First-principles data

Crystal	Space group	Functional	Result
rhombohedral FrCmS2	R-3m	r2SCAN+rVV10	field gradient Vzz (Fr) -41.9 ×10²¹ V/m²; field gradient's asymmetry (Fr) 0.00; field gradient Vzz (S) -0.136 ×10²¹ V/m²; field gradient's asymmetry (S) 0.20; quadrupole coupling size (S) 0.229 MHz; highest NQR line (S) 0.115 MHz
hexagonal Ho6CoBi2	P-62m	r2SCAN+rVV10	field gradient Vzz (Co) 3.48 ×10²¹ V/m²; field gradient's asymmetry (Co) 0.00; quadrupole coupling size (Co) 35.3 MHz; highest NQR line (Co) 7.57 MHz; field gradient Vzz (Bi) -5.47 ×10²¹ V/m²; field gradient's asymmetry (Bi) 0.00
YScZn6	P4/mmm	r2SCAN	field gradient Vzz (Y) -0.30 ×10²¹ V/m²; field gradient's asymmetry (Y) 0.00; field gradient Vzz (Sc) 0.17 ×10²¹ V/m²; field gradient's asymmetry (Sc) 0.00; quadrupole coupling size (Sc) 0.897 MHz; highest NQR line (Sc) 0.192 MHz
orthorhombic MgNiB4	Cmmm	r2SCAN	field gradient Vzz (Mg) -0.07 ×10²¹ V/m²; field gradient's asymmetry (Mg) 0.53; quadrupole coupling size (Mg) 0.322 MHz; highest NQR line (Mg) 0.092 MHz; field gradient Vzz (Ni) 4.80 ×10²¹ V/m²; field gradient's asymmetry (Ni) 0.34
Y3Rh4Sn	R-3m	r2SCAN	field gradient Vzz (Sn) -0.93 ×10²¹ V/m²; field gradient's asymmetry (Sn) 0.00
orthorhombic ScRuB4	Pbam	r2SCAN	field gradient Vzz (Sc) 1.19 ×10²¹ V/m²; field gradient's asymmetry (Sc) 0.91; quadrupole coupling size (Sc) 6.31 MHz; highest NQR line (Sc) 1.23 MHz; field gradient Vzz (Ru) 3.67 ×10²¹ V/m²; field gradient's asymmetry (Ru) 0.73
Na4WO2N2	P-1	r2SCAN	field gradient Vzz (W) 9.89 ×10²¹ V/m²; field gradient's asymmetry (W) 0.44
LaCu2As2O4Te2	C2/m	r2SCAN	field gradient Vzz (La) -5.90 ×10²¹ V/m²; field gradient's asymmetry (La) 0.13; quadrupole coupling size (La) 29.4 MHz; highest NQR line (La) 6.29 MHz; field gradient Vzz (Cu) 1.29 ×10²¹ V/m²; field gradient's asymmetry (Cu) 0.92
rhombohedral MgRhF6	R-3	r2SCAN	field gradient Vzz (Mg) -0.174 ×10²¹ V/m²; field gradient's asymmetry (Mg) 0.00; quadrupole coupling size (Mg) 0.837 MHz; highest NQR line (Mg) 0.251 MHz; field gradient Vzz (Rh) 23.7 ×10²¹ V/m²; field gradient's asymmetry (Rh) 0.00
tetragonal Mn4Co5Ga	P4/mmm	r2SCAN	field gradient Vzz (Ga) -1.92 ×10²¹ V/m²; field gradient's asymmetry (Ga) 0.00; quadrupole coupling size (Ga) 7.95 MHz; highest NQR line (Ga) 3.97 MHz
Y3Ni2Sn7	Cmmm	r2SCAN	field gradient Vzz (Ni) 0.64 ×10²¹ V/m²; field gradient's asymmetry (Ni) 0.46; quadrupole coupling size (Ni) 2.52 MHz; highest NQR line (Ni) 1.30 MHz
monoclinic Na4PbGe2Se6	C2	r2SCAN+rVV10	field gradient Vzz (Pb) -1.45 ×10²¹ V/m²; field gradient's asymmetry (Pb) 0.10; field gradient Vzz (Ge) -5.45 ×10²¹ V/m²; field gradient's asymmetry (Ge) 0.10; quadrupole coupling size (Ge) 25.8 MHz; highest NQR line (Ge) 4.30 MHz
orthorhombic Ca3Au9Sn2	Immm	r2SCAN	field gradient Vzz (Sn) 8.12 ×10²¹ V/m²; field gradient's asymmetry (Sn) 0.34
tetragonal SrZr2Pt2	I4/mmm	r2SCAN	field gradient Vzz (Sr) 4.57 ×10²¹ V/m²; field gradient's asymmetry (Sr) 0.00; quadrupole coupling size (Sr) 33.7 MHz; highest NQR line (Sr) 5.62 MHz; field gradient Vzz (Zr) 9.57 ×10²¹ V/m²; field gradient's asymmetry (Zr) 0.00
double perovskite Cs2AgCrBr6	-	r2SCAN+U+rVV10	field gradient Vzz (Cs) -0.006 ×10²¹ V/m²; field gradient's asymmetry (Cs) 0.00; quadrupole coupling size (Cs) 0.0005 MHz; highest NQR line (Cs) 0.0001 MHz; field gradient Vzz (Ag) 0.27 ×10²¹ V/m²; field gradient's asymmetry (Ag) 0.00
orthorhombic Ag7Zn3Ga2	Fmmm	r2SCAN	field gradient Vzz (Ga) -0.67 ×10²¹ V/m²; field gradient's asymmetry (Ga) 0.47; quadrupole coupling size (Ga) 2.78 MHz; highest NQR line (Ga) 1.44 MHz